Calculated properties

At the r²SCAN+U level, Ba2V2F11 in P32 shows a net magnetic moment per formula unit of 3.0 μB. According to r²SCAN+rVV10, Sr₂₀Ag₃₃ in Cm has a net magnetic moment per formula unit of 0.00 μB. According to DFT-HSE06, HAsO3 in P21/c has a total spin moment per formula unit of 0.00 μB. According to DFT-PBE, FeF2 in Cm has a net magnetic moment per formula unit of 0.00 μB. At the DFT-r2SCAN level, CaMn₃Ge₂ in P6₃/mmc shows a total magnetic moment per formula unit of 3.30 μB. At the optB88-vdW level, TaNiCo₄ in F-43m (remark: another spin order may be lower) shows a magnetic moment of 3.76 μB/formula unit. According to optPBE-vdW, TlAgMnSnI6 in R3 (remark: another spin order may be lower) has a total magnetic moment per formula unit of 5.0 μB. At the r²SCAN+D3(BJ)-ATM level, BaVRuO₆ in P312 (remark: not the ground state) shows a net moment per formula unit of 3.00 μB. According to DFT-PBEsol, Ti₂CdC in P6₃/mmc has a net magnetic moment of 0.00 μB per formula unit. At the AM05 level, SrMoF₆ in I4/m (remark: other calculations of this phase find no net moment) shows a net magnetic moment per formula unit of 2.0 μB. According to r²SCAN+rVV10, TiTcRuSb in P4mm has a magnetic moment of 0.00 μB per formula unit. At the DFT-r2SCAN level, Cs₃RbSn in R-3m shows a net moment of 0.00 μB per formula unit. At the DFT-r2SCAN level, K₂NaSbO₄ in P2/c shows a magnetic moment of 0.00 μB per formula unit. According to r²SCAN+U, CaCuCo₂F₈ in Cmmm has a total magnetic moment of 0.00 μB/formula unit. At the DFT-r2SCAN level, NiW₄S₈ in P-3m1 shows a total spin moment of 0.00 μB/formula unit. At the vdW-DF-cx level, MnNi in P4/mmm (remark: in its own antiferromagnetic order) shows a net magnetic moment of 0.00 μB/formula unit. According to DFT-r2SCAN, W₂CoIr₄Ga in P4/mmm has a total spin moment of 0.00 μB/formula unit. According to r²SCAN+rVV10, Ba₂AuI₃ in P2₁/m has a total spin moment of 0.00 μB per formula unit. According to DFT-r2SCAN, In₃WN₅ in P2₁ has a net magnetic moment per formula unit of 0.00 μB. At the r²SCAN+SOC level, Co₃In₂ in P-3m1 (remark: another spin order may be lower) shows a total magnetic moment of 5.07 μB/formula unit. According to PW91, Heusler Co2MnGa in Fm-3m has a total magnetic moment per formula unit of 4.12 μB. According to r²SCAN+rVV10, Si4TeS3 in Pmn21 has a net moment of 0.00 μB per formula unit. At the DFT-r2SCAN level, V₄Ru₃Ir in Pmmm shows a net magnetic moment of 4.2 μB/formula unit. According to DFT-r2SCAN, Fe5GaGe2 in I4/mmm has a net magnetic moment per formula unit of 13.45 μB.